First-principles data

* Ca2Ga3Ru (P63/mmc), (10-10) facet, film 4.7 angstroms in thickness: GGA-PBEsol work function 2.7 eV
* Ba2OSrTl (P4/mmm): MACE-MPA-0 (machine-learned potential) elastic constant C44 29.57 GPa, Poisson's ratio (Hill average) 0.255, longitudinal speed of sound in a polycrystal 3.224 km/s, transverse speed of sound in a polycrystal 1.848 km/s, elastic Debye temperature 191.6 K
* La2O6SnYb (R-3): r2SCAN shifted to the HSE06 gap refractive index at 589 nm (across c) 3.36, refractive index at 589 nm (along c) 2.98
* S2Se5TeTi4 (P3m1), in the Hf4S2Se5Te lattice: r2SCAN+D3(BJ) (remark: doubtful: the average over energy may be far from the value at the Fermi level itself, and can even change the other way) density of states within about 0.4 eV of the Fermi level 0.500 states/eV per atom